Ga2TiV5 in Pmmm, no. 47 was studied in DFT (r2SCAN), where its crystal density equals 6.38 g/cm³, its cohesive energy of the solid equals 4.47 eV/atom and its electronic DOS g(E_F) equals 0.852 per eV per atom. amorphous Ge0.38Te0.15S0.47 was studied in r²SCAN+rVV10 (remark: a learned potential made the glass), where its mass per unit volume equals 3.670 g/cm³, its modulus of elasticity equals 23.340 GPa, its ⟨CN⟩ equals 2.733, its bond length (mean) equals 2.352 Å and its formation energy per atom equals -0.180 eV/atom. Within r²SCAN+rVV10, O2Sc2Te in P63/mmc, no. 194 is found to have a crystal density of 5.27 g/cm³, a ΔE vs. competing phases of 87 meV atom⁻¹ and a cohesive energy of the solid of 6.33 eV/atom. Within DFT (r2SCAN), Cu10Si3 in P-43m, no. 215 is found to have a crystal density of 7.82 g/cm³, a ΔE vs. competing phases of 66 meV atom⁻¹, a cohesive energy of the solid of 4.08 eV/atom and an electronic DOS g(E_F) of 0.15 per eV per atom. CCaY in R3m, no. 160 was studied in rev-vdW-DF2, where its crystal density equals 3.18 g/cm³, its ΔE vs. competing phases equals 155 meV atom⁻¹ and its electronic DOS g(E_F) equals 0.53 per eV per atom. aluminum monosulfide (AlS) in P63/mmc, no. 194 was studied in rev-vdW-DF2, where its crystal density equals 2.25 g/cm³ and its ΔE vs. competing phases equals 22 meV atom⁻¹. Within DFT (r2SCAN), amorphous Zr0.55Al0.27Ni0.18 (remark: a learned potential made the glass) is found to have a volumetric mass density of 5.99 g/cm³. amorphous Ta0.56Nb0.44O2.5 was studied in r²SCAN+rVV10 (remark: a learned potential made the glass), where its volumetric mass density equals 5.86 g/cm³. MgN2Zn2 in P-3m1, no. 164 was studied in DFT (r2SCAN), where its crystal density equals 5.60 g/cm³, its ΔE vs. competing phases equals 30 meV atom⁻¹ and its cohesive energy of the solid equals 3.17 eV/atom. amorphous Si95Ca5 oxynitride with 90% N was studied in r²SCAN+rVV10 (remark: a learned potential made the glass), where its mass per unit volume equals 2.956 g/cm³, its modulus of elasticity equals 217.594 GPa, its average cation coordination equals 4.128, its bond length (mean) equals 1.802 Å and its formation energy per atom equals -1.256 eV/atom. amorphous Al0.58Si0.22Sr0.2O1.51 was studied in r²SCAN+rVV10 (remark: a learned potential made the glass), where its mass per unit volume equals 3.116 g/cm³, its modulus of elasticity equals 84.004 GPa, its average cation coordination equals 4.731, its bond length (mean) equals 2.001 Å and its formation energy per atom equals -3.201 eV/atom. Within DFT (r2SCAN), Ca3SbP in Pm-3m is found to have a crystal density of 2.92 g/cm³, a ΔE vs. competing phases of 123 meV atom⁻¹ and a cohesive energy of the solid of 3.61 eV/atom.